At the r²SCAN+rVV10 level, Hg6Tl (R-3) shows a cell volume (hexagonal axes) of 541.0 Å³ and a number of formula units Z of 3.